Calculated properties

Calculations on spinel zinc chromite with r²SCAN+U yield a nearest neighbours (Zn–O) of 1.96 Å and a nearest neighbours (Cr–O) of 1.99 Å.
With r²SCAN+rVV10, we obtain for CsTmCoS3 in Cmcm, orthorhombic a nearest neighbours (Co–S) of 2.27 Å, a nearest neighbours (Tm–S) of 2.68 Å and a nearest neighbours (Cs–S) of 3.49 Å.
With DFT (r2SCAN), we obtain for LaCr6S8 in R-3 a nearest neighbours (Cr–S) of 2.34 Å and a nearest neighbours (La–S) of 2.87 Å.
With DFT (r2SCAN), we obtain for Rh2CrGe in P4/mmm, tetragonal a nearest neighbours (Rh–Cr) of 2.64 Å and a nearest neighbours (Rh–Ge) of 2.64 Å.
With DFT (r2SCAN), we obtain for bismuth trioxide (Bi2O3) in R-3c, rhombohedral a nearest neighbours (Bi–O) of 2.24 Å.
Calculations on ordered Sr3As1.5P0.5 in P21/c, monoclinic with r²SCAN+rVV10 yield a nearest neighbours (Sr–P) of 2.94 Å and a nearest neighbours (Sr–As) of 3.00 Å.
Calculations on C14H19IN2 in P-1, triclinic with r²SCAN+rVV10 yield a nearest neighbours (C–H) of 1.08 Å, a nearest neighbours (C–N) of 1.34 Å, a nearest neighbours (C–C) of 1.36 Å and a nearest neighbours (H–I) of 2.85 Å.
Calculations on LaIrAs2 in Cmcm, orthorhombic with DFT (r2SCAN) yield a nearest neighbours (Ir–As) of 2.46 Å and a nearest neighbours (La–As) of 3.18 Å.
With r²SCAN+rVV10, we obtain for SrCuSbTe3 in P21/m, monoclinic a nearest neighbours (Cu–Te) of 2.61 Å, a nearest neighbours (Sb–Te) of 3.03 Å and a nearest neighbours (Sr–Te) of 3.32 Å.
With r²SCAN+U+rVV10, we obtain for Co2(TeO3)Cl2 in P21/m, monoclinic a nearest neighbours (Te–O) of 1.88 Å, a nearest neighbours (Co–O) of 1.99 Å and a nearest neighbours (Co–Cl) of 2.34 Å.
Calculations on MgIrO4 in Pnc2, orthorhombic with DFT (r2SCAN) yield a nearest neighbours (Ir–O) of 1.87 Å and a nearest neighbours (Mg–O) of 2.01 Å.
Calculations on Cu3Au-type Ag3Au with DFT (r2SCAN) yield a nearest neighbours (Ag–Ag) of 2.90 Å and a nearest neighbours (Ag–Au) of 2.90 Å.